Simulation summary

compound	symmetry	case	method	result	observed
B2P2N2Br4Cl6	Cmce	-	r2SCAN+rVV10	volume 25 Å³/atom	-
ordered Hf0.75Zr0.25O2	I-42m	-	r2SCAN	rms displacement along one axis at 298 K (Hf) 0.067 Å; rms displacement along one axis at 298 K (Zr) 0.066 Å; rms displacement along one axis at 298 K (O) 0.084 Å	-
Sn7S6Se	R-3	-	HSE06	computed band gap 0.0 eV	-
HoPO4	I41/amd	-	r2SCAN	vibrational free energy (50 K) 89 meV/atom; vibrational free energy (100 K) 88 meV/atom; vibrational free energy (200 K) 81 meV/atom; vibrational free energy (298 K) 67 meV/atom; vibrational free energy (600 K) -7 meV/atom; vibrational free energy (1000 K) -156 meV/atom	-
TiWCu	P4/nmm	(100) surface, ending in TiWCu over TiWCu	r2SCAN	tensile surface stress averaged over directions 2.6 N/m	-
Ba2Ni(BO3)2	C2/m	-	r2SCAN+U	gap slope with pressure 40.1 meV/GPa; computed gap slope with log volume -3.41 eV; log moment slope with log volume -0.02; hydrostatic bulk modulus 84.8 GPa	-
MoO3	P-62m	-	r2SCAN	net moment 0.0 μB/atom	-
Y2S3	Pnma	-	HSE06	computed least direct gap 1.45 eV; computed band gap with spin-orbit coupling 1.44 eV	Y2S3 (monoclinic, P21/m): band gap 2.58 eV
CuCd15Se16	Im-3m	-	B3LYP	net moment 0.0 μB/atom	-
Mn3Fe	Immm	-	r2SCAN	shear modulus 76.6 GPa; Young's modulus 180 GPa; Poisson ratio 0.17; density 7.28 g/cm³; hydrostatic bulk modulus 90.2 GPa; universal anisotropy index 1.6	-
BaBiO(AsO4)	P-1	at 300 K	r2SCAN	frequency below which heat is carried in 100 nm grains (50%) 42 cm-1; frequency below which heat is carried in 100 nm grains (90%) 347 cm-1	-
Ba3Ga2Ge4	C2/m	-	r2SCAN	states at the Fermi level 0.49 per eV per atom	-
Hf2FeAl3	Pmna	double counting: fixed, kelvin: 600	r2SCAN+DMFT at 600 K with a fixed double counting	magnetic ions' share of the states at the poorer edge of the gap by DMFT, taken as 0 if there is no gap or a wide band sets it 0.00 %	-
SrCa2Pd8Pt	R-3m	-	r2SCAN	interband ε2 (3 eV) 9.3; interband ε2 (5 eV) 5.0	-
Ti4CN3	Cmmm	-	PBEsol	elastic Debye temperature 967.5 K	-
La2CoInBi	P4/mmm	-	r2SCAN+rVV10	nearest neighbours (Co–In) 2.47 Å; nearest neighbours (La–Co) 2.62 Å; nearest neighbours (La–Bi) 3.60 Å	-
ScZrAs2	P4/mmm	-	r2SCAN	absorption of a small sphere in water (400 to 700 nm) 13 μm²/μm³; absorption of a small sphere in water (700 to 1350 nm) 12 μm²/μm³	-
ZrO2	Pca2_1	Zr-site Cr	r2SCAN with HSE06 band edges	zero phonon line (electron capture at charge 0) 3.42 eV; relaxation energy (electron capture at charge 0) 1.18 eV; mean phonon energy (electron capture at charge 0) 70 meV; lower bound on the Huang Rhys factor (electron capture at charge 0) 16.8; classical barrier to nonradiative capture (electron capture at charge 0) 1.07 eV; emission peak if radiative (electron capture at charge 0) 2.24 eV	-
YbAuIn2	Cmcm	-	r2SCAN	shear modulus 34.9 GPa; Young's modulus 90.0 GPa; Poisson ratio 0.29; density 10.7 g/cm³; hydrostatic bulk modulus 70.4 GPa; universal anisotropy index 0.76	-
film of monoclinic Te2O5 (10-1) on tetragonal BaSe3 (101)	-	-	r2SCAN+rVV10 with HSE06 band edges	valence offset (film less substrate) -2.42 eV; conduction offset (film less substrate) -0.94 eV	-
Ga4GeSb2Se	I-42m	-	HSE06	computed band gap 0.7 eV	-
C26H32Cl4N4O2Pt	P-1	-	r2SCAN+rVV10 shifted to the HSE06 gap	computed onset above band gap 0.51 eV; onset of direct absorption at 10 per μm 3.86 eV; direct absorption at 589 nm 0.00 per μm; efficiency of an ideal solar cell 0.5 μm thick by direct absorption 2.4 %	-
Ge17Se3	Pmma	(001) slab	r2SCAN	surface ionization energy 4.6 eV	-
La2NiGe3	P6/mmm	-	r2SCAN	colour CIELAB (L*) 76; colour CIELAB (a*) -2; colour CIELAB (b*) 8; colour CIELAB (C*) 9	-